Computed values

Calculations on HgO (Pm-3m) with r²SCAN yield a net magnetic moment of 0.00 μB per formula unit. With r²SCAN, we obtain for rhombohedral Ca7 O24 Ti8 Zn1 (R3) a total spin moment per formula unit of 0.00 μB. With r²SCAN, we obtain for cubic Fe1 Ru2 Sn1 (Fm-3m) a total spin moment of 4.34 μB per formula unit. With r²SCAN, we obtain for cubic Cs2 Cu1 F6 Rb1 (Fm-3m) a magnetic moment of 0.00 μB/formula unit.